First-principles data

monoclinic La₄Se₂SiTe [P2/m] / r²SCAN+rVV10 / unscreened plasma energy of free electrons 3.50 eV / least unscreened plasma energy over polarisations 3.13 eV / lowest plasmon 11.22 eV / sunlight absorbed by an opaque piece 63 % / daylight through a 10 nm film 57 % / width of hyperbolic range 0.00 eV
hexagonal Ga₂In₃NiY₃ [P6̄2m] / r2SCAN meta-GGA / interband ε2 (3 eV) 22 / interband ε2 (5 eV) 8.1
tetragonal Cu₃LaO₆Sr₂ [P4/mmm] / r²SCAN+U / energy above hull 36 meV/atom / density 5.75 g/cm³
orthorhombic BaO₆V₂ [C222], O vacancy defect, 8l site at (0.17, 0.0, 0.7) / r²SCAN with HSE06 band edges (remark: further charges may be stable) / emission width at 300 K (hole capture at charge +1) 0.73 eV
La3NiAl5 [P-62m] / r2SCAN meta-GGA / plasma frequency 2.39 eV / rms Fermi velocity 3.11 ×10⁵ m/s / resistivity times mean free path 28.5 ×10⁻¹⁶ Ω m² / lowest plasma frequency 2.29 eV / highest plasma frequency 2.44 eV / resistivity times mean free path along best axis 28.5 ×10⁻¹⁶ Ω m²
C14H20N2O2 [P21/c] / r²SCAN+rVV10 shifted to the HSE06 gap / refractive index at long wavelengths 1.73 / electronic permittivity 2.99 / refractive index at 589 nm 1.77 / birefringence at long wavelengths 0.154 / birefringence at 589 nm 0.183 / Abbe number 24
Sc12Zr3N16 [Im-3m] / r2SCAN meta-GGA / formation energy -2.06 eV per atom
tetragonal Cr₃O₈Ra₂Y [P4/mmm] / r²SCAN+U / volume 13.0 Å³ per atom